Simulation summary

Within r²SCAN, Cs₄ZnSb₂ (R-3m) (remark: without LO-TO splitting) is found to have a highest optical phonon frequency at Γ of 281 cm⁻¹. CsTlSnF6 (P312) was studied in r²SCAN, where its lowest Γ-point phonon frequency excluding acoustic modes (imaginary reported as negative) equals -39.85 cm⁻¹, its direction-averaged optical dielectric constant equals 2.106, its directionally averaged long-wavelength refractive index equals 1.451 and its refractive index difference ne − no equals -0.073. ScW₂N₅ (Cmcm) was studied in r²SCAN, where its volume equals 12.5 Å³/atom. Within r2SCAN+rVV10 shifted to the HSE06 gap, C₁₂H₁₁CuIN₃S₂ (P-1) is found to have a long-wavelength limit of the optical refractive index n∞ of 1.86, an optical permittivity ε_opt of 3.45, a 589 nm refractive index of 1.93, a long-wavelength Δn of 0.170, a 589 nm birefringence of 0.201 and an Abbe number (νd) of 12. Within r2SCAN+rVV10, C39H31NO4S (P1) is found to have an average Bader volume of C of 10.7 Å³, an average Bader volume of H of 6.8 Å³, an average Bader volume of O of 16.8 Å³, an average Bader volume of N of 10.8 Å³ and an average Bader volume of S of 5.6 Å³. Within r2SCAN+SOC, ScCu₄Cd (F-43m) (+2.4% (110) biaxial strain, out-of-plane dimension fixed) is found to have a near-Fermi-level density of states (DOS, window half-width ≈ 0.2 eV) of 0.475 states/eV per atom, an E_strain of 14.11 meV atom⁻¹ and a mean in-plane stress σ∥ (positive = tensile) of 6.199 GPa. a (2 0 -1)-oriented Sr₂RhF₈ surface (C2/m) (top layer F, then F and Sr, from the bulk band edges) was studied in HSE, where its CBM depth below vacuum equals 7.35 eV. The (110) surface of Y6GaAl2 (Immm) (ending in half a plane of Ga over Y) was studied in r²SCAN, where its work function φ equals 3.40 eV. Re3CoOs (P21/m) was studied in r2SCANh, where its theoretical band-gap energy equals 0.00 eV. Within r2SCAN+U, Na₃V₃O₈ (C2/m) is found to have a spacing between the uppermost valence band and the next one of like spin of 0.01 eV. Within HISS, RuPtO4 (Cmmm) (+2.4% biaxial strain in the (001) plane, other dimensions held) (remark: doubtful: the run may have ended in a false, metastable or unconverged electronic or spin state) is found to have a lowest Γ-point phonon frequency excluding acoustic modes (imaginary reported as negative) of -951.1 cm⁻¹. Within r²SCAN, Cs₂K₂OsO₄ (C2/m) is found to have a closest Os–O contact distance of 1.90 Å, a closest K–O contact distance of 2.76 Å and a closest Cs–O contact distance of 2.93 Å. CuP3O8 (C2/m) was studied in HSE, where its theoretical band-gap energy equals 4.14 eV. Within r²SCAN, YSc₂Mg (I4/mmm) is found to have an average QTAIM charge of Mg of -0.72 e. Within HSE, the Bi self-interstitial (Biᵢ) in BGO (Bi₄Ge₃O₁₂) is found to have a (+3/+1) defect level above the top of the valence band of 2.63 eV, a (+3/+1) defect level below the bottom of the conduction band of 2.32 eV, a (−2/−3) defect level above the top of the valence band of 4.01 eV and a (−2/−3) defect level below the bottom of the conduction band of 0.95 eV. Ti₅RhGa₆ (Immm) was studied in r²SCAN, where its DOS at EF equals 0.67 per eV per atom.